Calculated properties

YAl(BO3)2 in R-3 was studied in r2SCAN+U, where its unit cell volume (hexagonal axes, Z = 3) equals 292.2 Å³. LuInTe2 in Cm, #8 was studied in r2SCAN meta-GGA, where its unit cell volume (Z = 2) equals 267.0 Å³. SnAl2GeO6 in R3, #146 was studied in GGA-PBEsol, where its unit cell volume (hexagonal axes) equals 307.4 Å³, its number of formula units Z equals 3 and its volume per atom equals 10.25 Å³. Gd2CoIr5Pt4 in Immm, #71 was studied in MACE-MPA-0 (machine-learned potential), where its unit cell volume (24 atoms) equals 421.4 Å³. Within DFT-LDA, Ag2CdGeS4 in I-42m, #121 is found to have a unit cell volume of 347.6 Å³ and a number of atoms in the cell of 16. Within r2SCAN+D4, In5AlP4As2 in P3m1, #156 is found to have a unit cell volume of 305.4 Å³ and a number of atoms in the cell of 12. Within MACE-MPA-0 (machine-learned potential), Ba2ScNbO6 in Amm2 is found to have a unit cell volume (Z = 2) of 294.2 Å³. Within HSEsol, MgCdSiS4 in I-4, #82 is found to have a unit cell volume of 330.1 Å³, a number of formula units Z of 2 and a volume per atom of 23.58 Å³.